When HfTi2SnC4 (hafnium titanium tin carbide) (space group P3m1, No. 156) is calculated with PBEsol, the formation energy is 0.02 eV per atom.